Simulation summary

## Ti₂Te (P6₃/mmc)
PBEsol+DMFT results
Sommerfeld parameter γ: 5.742 mJ/(mol K²)